Formula; Space group; Method; dip position in the reflection spectrum [nm]; Minimum reflectance of the dip [%]
PaIrAl; P-62m, #189; r2SCAN; 420; 44
La8P3Te4Se; R-3m, #166; r2SCAN+rVV10; 720; 10
Lu2Au2In; P4/mbm, #127; r2SCAN; 450; 45
Zn2Ga8Al; C2/m, #12; r2SCAN; 670; 74
Fe4Ni5; I4/mmm; r2SCAN; 740; 59
BaSrAu2In2; P-3m1, #164; r2SCAN; 400; 17
CaPdP; Pmc21; r2SCAN; 600; 45
VFePd6; P4/mmm, #123; r2SCAN; 570; 62
niobium monoxide (NbO); Pm-3m, #221; r2SCAN; 440; 46
ScHf4P5; R-3m; r2SCAN; 510; 35
Y2NbIr4Si3; P-4m2, #115; r2SCAN; 510; 42
LaCuP2; P4/nmm, #129; r2SCAN; 520; 37
YAg3Pd4O12; Im-3; r2SCAN; 430; 37
CuZnAl2; R-3m, #166; r2SCAN; 470; 72
LaCu2; I41/amd, #141; r2SCAN; 410; 40
CaPt4Ga2; P42/mnm, #136; r2SCAN; 620; 52